According to PBEsol+U, trigonal BaMoAsO₆ [P312] has a conventional cell volume (Z = 1) of 130.1 Å³. At the PET-OMat-S (machine-learned potential) level, monoclinic SnGe₂Si₃N₈ [Pm] shows a cell volume V of 170.8 Å³, a number of formula units Z of 1 and a volume per atom of 12.20 Å³.